- Li2LaYSe4 (P2/m): r2SCAN unit cell volume 197.4 Å³, number of formula units Z 1, volume per atom 24.67 Å³
- tetragonal V₂Pd₃ (I4/mmm): MEAM (force field) cell volume 144.4 Å³, number of formula units Z 2
- hexagonal CsBe₅Hf₆AsTe₆ (P-62m): r2SCAN+rVV10 cell volume V 489.8 Å³, number of atoms in the cell 19
- trigonal Cd₃Mg₃S₂Se₄ (P3m1): PBEsol cell volume (Z = 1) 311.7 Å³
- TiZrCN (R3m): PBEsol unit cell volume (hexagonal axes) 131.4 Å³, number of atoms in the cell 12
- rhombohedral Hf₃NbS₈ (R-3m): r2SCAN+D3(BJ) unit cell volume (hexagonal axes, 36 atoms) 789.5 Å³
- Au5Ga (R32): PBEsol unit cell volume (hexagonal axes) 302.9 Å³, number of formula units Z 3
- tetragonal Er₃Y₅Mn₂Pt₂ (I-4m2): PBE unit cell volume (Z = 4) 1229 Å³, volume per atom 25.60 Å³
- AgAuC2N2S2 (Cc): HSE06 unit cell volume 709.9 Å³, number of atoms in the cell 32, volume per atom 22.19 Å³
- trigonal MgCd₂ZnO₄ (P3m1): SevenNet-l3i5 (machine-learned potential) unit cell volume (8 atoms) 117.1 Å³, volume per atom 14.64 Å³
- triclinic SnGeO₂F₄ (P-1): r2SCAN+rVV10 volume of the unit cell (8 atoms) 93.68 Å³
- Cd4Se2STe (Pmm2): r2SCAN cell volume V 235.4 Å³, number of formula units Z 1, volume per atom 29.42 Å³
- tetragonal MgRuPd₂ (P4/mmm): MS1 unit-cell volume (4 atoms) 58.51 Å³
- modified-fluorite RuO₂: r2SCAN volume of the conventional unit cell 113.7 Å³, number of atoms in the cell 12
- triclinic Mn₂MoO₆ (P-1): r2SCAN+U unit cell volume 785.5 Å³, number of formula units Z 8
- Na3H3Se2S (P3m1): r2SCAN+rVV10 cell volume V (Z = 1) 162.6 Å³, volume per atom 18.07 Å³
- cubic MgNi₃Sc₄ (Im-3m): PET-OMAD-S (machine-learned potential) volume of the conventional unit cell (Z = 2) 265.4 Å³, volume per atom 16.59 Å³
- hexagonal Y₄C₂SbP (P-6m2): PBEsol volume of the conventional unit cell (Z = 1) 162.3 Å³
- orthorhombic PtSeO₄ (Cmcm): LDA cell volume V 270.5 Å³, number of atoms in the cell 24
- tetragonal Mg₂AgAlSe₄ (I-42m): r2SCAN unit cell volume (16 atoms) 408.0 Å³
- In3Al3Sb4As2 (Cm): PBE cell volume V (24 atoms) 743.8 Å³
- hexagonal BaPdO₃ (P6₃mc): OFR2 unit cell volume (10 atoms) 147.7 Å³
- MgTiZn (P4/nmm): r2SCAN+rVV10 cell volume V 104.0 Å³, number of formula units Z 2
- rhombohedral InCu₃O₂ (R-3m): SevenNet-0 (machine-learned potential) (remark: doubtful: it relaxed to a cell whose proportions differ from the given one's by over 8%) volume of the conventional unit cell (hexagonal axes, 18 atoms) 265.5 Å³